Calculated properties

* In2GaP2As (Imm2), +1.5% isotropic strain within the (001) plane: PET-MAD-S 1.6+D3(BJ) (machine-learned potential) cell volume per atom 24.7 Å³ per atom
* TlBiXeO2 (Cmcm): r²SCAN+rVV10 total magnetic moment per atom 0.00 μB/atom